Calculated properties

Calculations on RaCu₂O₃ (space group Cmmm, #65) (temperature: 300, mass of: Ra, mass: 40.1) with Boltzmann equation in r2SCAN+U, with Ra's mass set to 40.1 (remark: without scattering by spins) yield a lattice thermal conductivity along the b axis at room temperature (BTE, r2SCAN+U) with the atomic mass of one element modified of 9.65 W/(m K) and a phonon thermal conductivity in the c direction at room temperature from the BTE with r2SCAN+U force constants and an artificial mass for one element of 3.87 W/(m K).